Computed values

Task: estimate the r²SCAN result for hexagonal Na4ZnPBr3 (No. 194).
Answer: cell volume (18 atoms) 427.9 Å³

Q: What does r2SCAN+rVV10 give for double perovskite Cs2AgAsCl6 (No. 225)?
A: The conventional cell volume (Z = 4) is 1106 Å³.

Task: estimate the PBEsol result for Ba2SrCaTe4 (Cmmm).
Answer: unit cell volume 611.7 Å³, number of formula units Z 2 and volume per atom 38.23 Å³

Task: estimate the TPSS result for cubic MnRh2Si (No. 225).
Answer: unit cell volume (16 atoms) 209.9 Å³

Task: estimate the rev-vdW-DF2 result for monoclinic SnMoTe4 (No. 10).
Answer: cell volume V (6 atoms) 172.4 Å³

Task: estimate the r²SCAN result for cubic Pd2AgBi (No. 225).
Answer: cell volume V (16 atoms) 290.9 Å³ and volume per atom 18.18 Å³

Task: estimate the r²SCAN result for Ti11Fe25Ge12 (P4/mmm).
Answer: conventional cell volume (48 atoms) 563.5 Å³

Task: estimate the r²SCAN result for BaCuAs (I41md).
Answer: unit cell volume (12 atoms) 298.7 Å³

Q: What does PBEsol give for monoclinic Sr2SnPbO6 (No. 12)?
A: The cell volume V is 281.2 Å³ and the number of formula units Z is 2.

Task: estimate the PBEsol result for rhombohedral PbHg2Sc3Hf3N5 (No. 160).
Answer: unit cell volume (hexagonal axes) 623.7 Å³, number of atoms in the cell 42 and volume per atom 14.85 Å³

Q: What does MACE-MPA-0 (machine-learned potential) give for tetragonal Sn2ZrPbO6 (No. 99)?
A: The unit cell volume (10 atoms) is 147.2 Å³.

Task: estimate the PET-OMAD-S (machine-learned potential) result for tetragonal Ga3AsSb2 (No. 119).
Answer: cell volume 318.0 Å³ and number of formula units Z 2

Q: What does PET-OMAD-S (machine-learned potential) give for orthorhombic Pt4CuAgGa2 (No. 65)?
A: The unit cell volume (Z = 2) is 230.8 Å³ and the volume per atom is 14.43 Å³.

Q: What does HISS give for orthorhombic Mo3C2 (No. 63)?
A: The cell volume V (20 atoms) is 219.0 Å³ and the volume per atom is 10.95 Å³.

Task: estimate the r²SCAN result for orthorhombic K2PtS2 (No. 71).
Answer: unit-cell volume 241.6 Å³, number of formula units Z 2 and volume per atom 24.16 Å³

Q: What does r²SCAN give for trigonal ordered In0.5Ga0.5P0.5Sb0.5 (No. 156)?
A: The volume of the conventional unit cell is 109.6 Å³ and the number of atoms in the cell is 4.

Q: What does rev-vdW-DF2 give for tetragonal Cu2Sb2O2SSe (No. 99)?
A: The volume of the unit cell is 127.0 Å³ and the number of atoms in the cell is 8.

Task: estimate the r²SCAN result for cubic MgHfRh2 (No. 225).
Answer: cell volume V (16 atoms) 253.4 Å³

Task: estimate the WC result for orthorhombic In2TeS (No. 46).
Answer: unit-cell volume 452.8 Å³ and number of formula units Z 4

Q: What does PBEsol give for HfZr2AlC4 (Pmmm)?
A: The volume of the conventional unit cell is 96.20 Å³ and the number of atoms in the cell is 8.

Task: estimate the r²SCAN result for tetragonal Ba2YB18 (No. 123).
Answer: unit cell volume 222.8 Å³ and number of formula units Z 1

Task: estimate the r²SCAN result for trigonal YGa4AlN6 (No. 156).
Answer: unit cell volume 146.7 Å³ and number of atoms in the cell 12

Q: What does r²SCAN give for tetragonal MnSi (No. 123)?
A: The unit cell volume (Z = 1) is 22.24 Å³.

Q: What does PBE+D3(BJ) give for LuVS6 (Pm)?
A: The volume of the unit cell is 150.9 Å³ and the number of atoms in the cell is 8.

Q: What does r²SCAN give for orthorhombic Ru5PtAl6 (No. 71)?
A: The cell volume V is 320.2 Å³, the number of formula units Z is 2 and the volume per atom is 13.34 Å³.

Q: What does r²SCAN give for cubic Ti3AlC (No. 221)?
A: The volume of the unit cell is 72.36 Å³ and the number of formula units Z is 1.

Q: What does PBE give for A15 Mo3Ga (Pm-3n)?
A: The volume of the unit cell (Z = 2) is 122.6 Å³ and the volume per atom is 15.32 Å³.

Task: estimate the r2SCAN+rVV10 result for orthorhombic Sr3GeS4 (No. 47).
Answer: conventional cell volume 204.3 Å³ and number of atoms in the cell 8

Q: What does HSE06 give for Ba2CaB2Se6 (C2/m)?
A: The unit cell volume is 611.4 Å³ and the number of atoms in the cell is 22.

Task: estimate the PBE result for orthorhombic Co3Ag3Ga2 (No. 47).
Answer: unit cell volume (8 atoms) 116.5 Å³ and volume per atom 14.56 Å³

Task: estimate the MACE-MPA-0 (machine-learned potential) result for cubic ZnTa2N4 (No. 227).
Answer: unit cell volume (56 atoms) 672.8 Å³ and volume per atom 12.01 Å³

Q: What does revPBE+D3 give for cubic GdAs (No. 225)?
A: The unit cell volume (8 atoms) is 193.2 Å³.